r²SCAN+rVV10 gives Tl2CaCeSe4 (space group P2/m) a 4p-projected electron count per Se site in the occupied bands of 4.7 and a selenium 4p band centre (filled states only, valence band top at zero) of -2.06 eV.